Simulation summary

We ran DFT-r2SCAN on K2ScReO6 (R-3m) and found that its density is 4.80 g cm⁻³, its E_hull (compound itself excluded from the hull) is 98 meV per atom and its cohesion energy is 5.41 eV/atom.

When BaPb2Cl6 (P321) is calculated with vdW-DF-cx, the density is 5.22 g cm⁻³ and the E_hull (compound itself excluded from the hull) is 23 meV per atom.

We ran DFT-r2SCAN on V5O4(PO4)2 (P-1) and found that its density is 4.34 g cm⁻³, its E_hull (compound itself excluded from the hull) is 27 meV per atom and its cohesion energy is 5.93 eV/atom.

We ran DFT-r2SCAN on K2Pd3As (R-3m) and found that its density is 6.64 g cm⁻³, its cohesion energy is 3.15 eV/atom and its DOS at E_F is 0.23 per eV per atom.

When SrPt2Hg2 (I4/mmm) is calculated with DFT-PBE, the density is 12.25 g cm⁻³, the E_hull (compound itself excluded from the hull) is 88 meV per atom, the cohesion energy is 3.04 eV/atom and the DOS at E_F is 0.37 per eV per atom.

When TlBa2AgTe4 (I-42m) is calculated with DFT-r2SCAN, the density is 6.70 g cm⁻³, the E_hull (compound itself excluded from the hull) is 83 meV per atom and the cohesion energy is 3.35 eV/atom.

We ran r2SCAN+rVV10 on Bi3Te3BrCl2 (P6_3cm) and found that its density is 6.32 g cm⁻³, its E_hull (compound itself excluded from the hull) is 2 meV per atom and its cohesion energy is 2.80 eV/atom.

We ran DFT-r2SCAN on Zr2NiAl3 (R-3m) and found that its density is 5.37 g cm⁻³, its E_hull (compound itself excluded from the hull) is 8 meV per atom, its cohesion energy is 5.10 eV/atom and its DOS at E_F is 0.27 per eV per atom.

When orthorhombic perovskite TbCoO3 is calculated with r2SCAN+U, the density is 8.58 g cm⁻³.

Experiment gives HfO2 (phase not stated) a density of 10.2 g/cm³ and a cohesive energy of 7.815 eV per atom (heats of formation). When rutile HfO2 (P4_2/mnm) (NM calculation) is calculated with DFT-PBE, the density is 9.06 g cm⁻³ and the cohesion energy is 7.65 eV/atom.

We ran r2SCAN+rVV10 on NaBiTc2O6 (R3) and found that its density is 7.33 g cm⁻³, its E_hull (compound itself excluded from the hull) is 17 meV per atom and its cohesion energy is 5.06 eV/atom.

We ran optB86b-vdW on SbCl5 (P6_3/mmc) and found that its density is 2.67 g cm⁻³ and its E_hull (compound itself excluded from the hull) is 34 meV per atom.

We ran DFT-r2SCAN on Y2Ge2O7 (Cmc2_1) (NM calculation) and found that its density is 5.78 g cm⁻³ and its cohesion energy is 5.99 eV/atom.

We ran r2SCAN+rVV10 on Be3SbN3 (P-3) and found that its density is 3.96 g cm⁻³, its E_hull (compound itself excluded from the hull) is 265 meV per atom and its cohesion energy is 4.76 eV/atom.

We ran DFT-r2SCAN on TiNbCr4 (F-43m) and found that its density is 7.15 g cm⁻³, its E_hull (compound itself excluded from the hull) is 92 meV per atom, its cohesion energy is 4.09 eV/atom and its DOS at E_F is 0.55 per eV per atom.

We ran DFT-r2SCAN on HfMo2Al (Fm-3m) and found that its density is 9.90 g cm⁻³, its cohesion energy is 5.21 eV/atom and its DOS at E_F is 1.264 per eV per atom.